First-principles data

Calculations on Mg6MnN5 [P63/mcm, hexagonal] with DFT-r2SCAN yield an energy above the ground-state hull of 100 meV/atom, a cohesive energy of 3.91 eV per atom and a theoretical density of 3.07 g/cm³. With DFT-r2SCAN, we obtain for perovskite NdRhO3 [Pnma] (remark: 4f levels left out) an energy above the ground-state hull of 0.0 meV/atom and a theoretical density of 8.05 g/cm³.